Task: estimate the r2SCAN result for YCsTe3O8 in R-3 (remark: has imaginary modes).
Answer: most negative phonon frequency -46 cm^-1 and frequency of the highest phonon mode 835 cm^-1

Task: estimate the r2SCAN result for strontium bismuth tantalate in Aea2 (remark: has imaginary modes).
Answer: most negative phonon frequency -66 cm^-1 and frequency of the highest phonon mode 937 cm^-1

Q: What does r2SCAN+U give for BiFeAs2O8 in I-4m2 (remark: has imaginary modes)?
A: The most negative phonon frequency is -52 cm^-1, the frequency of the highest phonon mode is 932 cm^-1 and the highest zone-centre LO frequency is 927 cm^-1.

Q: What does r2SCAN give for rubidium hexafluororuthenate(V) in R-3m (remark: has imaginary modes)?
A: The most negative phonon frequency is -40 cm^-1, the frequency of the highest phonon mode is 707 cm^-1 and the highest zone-centre LO frequency is 701 cm^-1.

Task: estimate the r2SCAN result for BiMgO3 in P21/c (remark: has imaginary modes).
Answer: most negative phonon frequency -73 cm^-1, frequency of the highest phonon mode 658 cm^-1 and highest zone-centre LO frequency 641 cm^-1

Q: What does r2SCAN give for Cu2AgTeO6 in C2/c (remark: has imaginary modes)?
A: The most negative phonon frequency is -18 cm^-1, the frequency of the highest phonon mode is 690 cm^-1 and the highest zone-centre LO frequency is 679 cm^-1.

Task: estimate the r2SCAN result for KLiRhF5 in C2/c (remark: has imaginary modes).
Answer: most negative phonon frequency -49 cm^-1, frequency of the highest phonon mode 622 cm^-1 and highest zone-centre LO frequency 622 cm^-1

Task: estimate the r2SCAN result for dysprosium oxytelluride in I4/mmm (remark: has imaginary modes).
Answer: most negative phonon frequency -33 cm^-1, frequency of the highest phonon mode 602 cm^-1 and highest zone-centre LO frequency 559 cm^-1